Task: estimate the DFT (r2SCAN) result for MgRh2P [Cmcm].
Answer: mean imaginary dielectric constant ε₂ due to interband transitions at wavelengths of 800 to 2500 nm 27

Q: What does DFT (r2SCAN) give for hexagonal Hf6AlBi2 [P-62m]?
A: The mean imaginary dielectric constant ε₂ due to interband transitions at wavelengths of 800 to 2500 nm is 31.

Task: estimate the DFT (r2SCAN) result for Mg2Al7 [P-31m].
Answer: mean imaginary dielectric constant ε₂ due to interband transitions at wavelengths of 800 to 2500 nm 67

Q: What does DFT (r2SCAN) give for monoclinic Pt5Al [C2/m]?
A: The mean imaginary dielectric constant ε₂ due to interband transitions at wavelengths of 800 to 2500 nm is 53.

Task: estimate the DFT (r2SCAN) result for tetragonal Y4Mg3Zn [P4/mmm].
Answer: mean imaginary dielectric constant ε₂ due to interband transitions at wavelengths of 800 to 2500 nm 25

Task: estimate the DFT (r2SCAN) result for ErAgSn [P63mc].
Answer: mean imaginary dielectric constant ε₂ due to interband transitions at wavelengths of 800 to 2500 nm 11

Q: What does DFT (r2SCAN) give for trigonal Hf4In2BN [P-3m1]?
A: The mean imaginary dielectric constant ε₂ due to interband transitions at wavelengths of 800 to 2500 nm is 26.

Task: estimate the DFT (r2SCAN) result for orthorhombic TiPd8Al2 [Immm].
Answer: mean imaginary dielectric constant ε₂ due to interband transitions at wavelengths of 800 to 2500 nm 35

Task: estimate the DFT (r2SCAN) result for monoclinic Y3NiGe3 [C2/m].
Answer: mean imaginary dielectric constant ε₂ due to interband transitions at wavelengths of 800 to 2500 nm 28

Q: What does DFT (r2SCAN) give for hexagonal TiVGaC [P-6m2]?
A: The mean imaginary dielectric constant ε₂ due to interband transitions at wavelengths of 800 to 2500 nm is 33.

Task: estimate the DFT (r2SCAN) result for monoclinic Sr5Si4 [C2/m].
Answer: mean imaginary dielectric constant ε₂ due to interband transitions at wavelengths of 800 to 2500 nm 8.8

Task: estimate the DFT (r2SCAN) result for orthorhombic MgGaAl [Pnma].
Answer: mean imaginary dielectric constant ε₂ due to interband transitions at wavelengths of 800 to 2500 nm 45

Task: estimate the DFT (r2SCAN) result for tetragonal Sr2YRh4Sb3 [P-4m2].
Answer: mean imaginary dielectric constant ε₂ due to interband transitions at wavelengths of 800 to 2500 nm 26

Q: What does DFT (r2SCAN) give for cubic Sr4Mg6F19 [I23]?
A: The mean imaginary dielectric constant ε₂ due to interband transitions at wavelengths of 800 to 2500 nm is 0.54.

Task: estimate the DFT (r2SCAN) result for tetragonal Zr2Cu2Zn [P4/mbm].
Answer: mean imaginary dielectric constant ε₂ due to interband transitions at wavelengths of 800 to 2500 nm 34

Task: estimate the r²SCAN+rVV10 result for orthorhombic SrAlBi [Pnma].
Answer: mean imaginary dielectric constant ε₂ due to interband transitions at wavelengths of 800 to 2500 nm 7.0

Task: estimate the DFT (r2SCAN) result for orthorhombic Pd7Cu2Ag3 [Fmmm].
Answer: mean imaginary dielectric constant ε₂ due to interband transitions at wavelengths of 800 to 2500 nm 33

Task: estimate the DFT (r2SCAN) result for rhombohedral MgTi3Ni4 [R-3m].
Answer: mean imaginary dielectric constant ε₂ due to interband transitions at wavelengths of 800 to 2500 nm 33

Q: What does DFT (r2SCAN) give for tetragonal ScHf4Ru5 [P4/mmm]?
A: The mean imaginary dielectric constant ε₂ due to interband transitions at wavelengths of 800 to 2500 nm is 17.

Task: estimate the DFT (r2SCAN) result for trigonal TiNb3Ga2N2 [P3m1].
Answer: mean imaginary dielectric constant ε₂ due to interband transitions at wavelengths of 800 to 2500 nm 31

Q: What does DFT (r2SCAN) give for hexagonal Ta6CoAs2 [P-62m]?
A: The mean imaginary dielectric constant ε₂ due to interband transitions at wavelengths of 800 to 2500 nm is 48.

Task: estimate the DFT (r2SCAN) result for tetragonal Ni2Pd3Au [P4/mmm].
Answer: mean imaginary dielectric constant ε₂ due to interband transitions at wavelengths of 800 to 2500 nm 38

Task: estimate the r²SCAN+rVV10 result for orthorhombic FrPd2Sb [Pmmn].
Answer: mean imaginary dielectric constant ε₂ due to interband transitions at wavelengths of 800 to 2500 nm 10

Task: estimate the DFT (r2SCAN) result for Hf3Al [P63/mmc].
Answer: mean imaginary dielectric constant ε₂ due to interband transitions at wavelengths of 800 to 2500 nm 45